[DFT-r2SCAN] TiPd2Cu (I4/mmm): energy above hull = 0.0 meV/atom, cohesive energy = 4.73 eV/atom, states at Fermi level = 0.46 per eV per atom, unenhanced Sommerfeld coefficient = 4.36 mJ/(mol K²), density = 9.57 g/cm³
[r²SCAN+rVV10] La6CuTe2 (P-62m): energy above hull = 18 meV/atom, cohesive energy = 4.68 eV/atom, states at Fermi level = 0.87 per eV per atom, unenhanced Sommerfeld coefficient = 18.45 mJ/(mol K²), density = 6.88 g/cm³, formation energy with spin-orbit coupling = -0.840 eV/atom